DFT results

| Crystal | Space group | Case | Method | Surface energy [J/m2] |
|---|---|---|---|---|
| NaYI4 | P2/c | (120)-oriented surface | r2SCAN | 0.15 |
| MgIrZn2 | I-4m2 | (100)-oriented surface, 7.5 Å film | r2SCAN | 1.47 |